First-principles data

crystal & space group & method & result \\
\hline
YBO₂Se & Cmc2₁ & r2SCAN & unit-cell volume 388.1 Å³; number of atoms in the cell 20 \\
Al4Se3STe2 & C2 & r2SCAN & volume of the conventional unit cell 520.8 Å³; number of formula units Z 2 \\
Lu₂CdS₄ thiospinel & - & r2SCAN+rVV10 & unit cell volume 1337 Å³; number of formula units Z 8; volume per atom 23.87 Å³ \\
LiH₉C₅O₂ & P2₁/c & r2SCAN+rVV10 & conventional cell volume 572.6 Å³; number of atoms in the cell 68 \\
CrTi4N5 & I4/mmm & r2SCAN & volume of the conventional unit cell 187.4 Å³; number of atoms in the cell 20; volume per atom 9.370 Å³ \\
intermetallic MgTi₃ & P6̄m2 & r2SCAN & unit cell volume 73.80 Å³; number of formula units Z 1; volume per atom 18.45 Å³ \\
As₃Se₂S & P3̄m1 & PBEsol & cell volume V (6 atoms) 119.9 Å³ \\
lithium palladium hydride (LiPdH) & P4/mmm & LDA & conventional cell volume 29.05 Å³; number of formula units Z 1 \\
intermetallic NbZrCu₂ & P4mm & HSE06 & conventional cell volume 65.01 Å³; number of atoms in the cell 4 \\
Li₃TaSe₂Te₂ & Cmm2 & PBEsol & unit cell volume (16 atoms) 517.1 Å³ \\
RuPdSi2 & P4/mmm & r2SCAN & unit-cell volume (4 atoms) 52.71 Å³ \\
W₂O₄(P₂O₇) & Pnma & r2SCAN+rVV10 & unit cell volume 834.6 Å³; number of formula units Z 4 \\
YAg5Sb & P4/mmm & PBEsol & cell volume 147.1 Å³; number of formula units Z 1 \\
In & I4/mmm & PBEsol & conventional cell volume 51.19 Å³; number of atoms in the cell 2; volume per atom 25.60 Å³ \\
Mg₂GeO₄ & I4̄2d & rigid-ion Morse (force field) & volume of the unit cell (Z = 4) 346.0 Å³; volume per atom 12.36 Å³ \\
MgZnIn4O8 & F-43m & PBEsol & unit cell volume 715.4 Å³; number of atoms in the cell 56; volume per atom 12.77 Å³ \\